Computed values

r2SCAN meta-GGA run on AgBi3O6 (P21/c) finished: oxygen 2p occupation number per atom = 5.0, band center ε_2p − E_VBM of occupied O states = -2.88 eV